Calculated properties

Formula	Symmetry	Theory	Remark	net moment m per formula unit [μB]
TaB2 (tantalum diboride)	R-3m	PBE	-	0.00
Na2AuCoO4	Pm	HSE06	-	0.00
Fe8AuAl	P4/mmm	r2SCAN	the magnetic order is undecided	21.19
Fe4CoPtNi2	P4/mmm	PW91	another spin order may be lower	14.69
Lu2Zn2O5	Pnnm	r2SCAN	-	0.00
BeMnI	P-3m1	r2SCAN+rVV10	-	0.00
Li6AgSi2	P-3m1	r2SCAN	-	0.00
Cu6Sn5	C2/c	r2SCAN	-	0.00
Li2CuSb	F-43m	r2SCAN+rVV10	-	0.00
CuAlS2 (copper aluminum sulfide)	P3m1	r2SCAN+rVV10	-	0.00
calcium ferrite-type CaAl2O4	Pnma	r2SCAN0	-	0.00
LiSrCu7Mn3Ge4Se16	P1	r2SCAN	the magnetic order is undecided	0.00
Nd3Ir	Pnma	r2SCAN	4f moments left out; the magnetic order is undecided	0.4
Ba5Zr2P3	P-6m2	r2SCAN	the magnetic order is undecided	0.63
MoRuB4	Pmmn	r2SCAN	-	0.00
EuPo	Fm-3m	r2SCAN+rVV10	-	7.0
Zr3Co2Au	P4/mmm	HSE12s	other calculations of this phase find no net moment	2.69
Ru3As2	P2/m	r2SCAN+rVV10	-	0.00
Ba7HfSn6O21	R-3	HSE06	-	0.00
GaSnBi	I4mm	r2SCAN+rVV10	-	0.00
Tl2Te5O13	P-1	r2SCAN+rVV10	-	0.00
InOCl (indium oxychloride)	P4/nmm	r2SCAN	-	0.00
CaCo2B2N	I4/mmm	r2SCAN	-	0.00
NiInAsO6	P-31c	r2SCAN+rVV10	-	0.00
Mn3Pt5	Cmmm	r2SCAN	-	4.33
Pt2SnSi	Pmmn	r2SCAN	-	0.00
MnGeO4	Cmmm	r2SCAN+U	-	0.00
CaThGe3	P-4m2	r2SCAN	-	0.00
CoCl2 (cobalt(II) chloride)	P-3m1	TPSS	other calculations of this phase find no net moment	3.0
LaYCd2In2	P3m1	PBEsol	-	0.00
Y2TiNiO6	P2_1/c	PBE	other calculations of this phase find no net moment	2.0
CsW6N9	P-62m	r2SCAN	-	0.00